formula & symmetry & theory & result \\
\hline
MgGa$_{5}$ & Cmmm & DFT (r2SCAN) & unscreened plasma energy of free electrons 9.54 eV; least unscreened plasma energy over polarisations 8.87 eV; lowest plasmon 13.67 eV; plasmonic quality −ε1/ε2 at 633 nm 2.5; sunlight absorbed by an opaque piece 10 %; daylight through a 10 nm film 9 % \\
Rh$_{3}$As$_{2}$ & P2$_{1}$/m & DFT (r2SCAN) & unscreened plasma energy of free electrons 3.20 eV; least unscreened plasma energy over polarisations 2.72 eV; lowest plasmon 20.71 eV; sunlight absorbed by an opaque piece 46 %; daylight through a 10 nm film 21 %; width of hyperbolic range 0.00 eV \\
CaMg3Ag2 & P6/mmm & DFT (r2SCAN) & unscreened plasma energy of free electrons 6.01 eV; least unscreened plasma energy over polarisations 5.28 eV; lowest plasmon 8.94 eV; plasmonic quality −ε1/ε2 at 633 nm 1.5; sunlight absorbed by an opaque piece 20 %; daylight through a 10 nm film 39 % \\
SrCaAg$_{3}$ & Cmcm & DFT (r2SCAN) & unscreened plasma energy of free electrons 4.51 eV; least unscreened plasma energy over polarisations 3.90 eV; lowest plasmon 4.23 eV; width of clear window above plasmon 0.00 eV; plasmonic quality −ε1/ε2 at 633 nm 0.97; sunlight absorbed by an opaque piece 31 % \\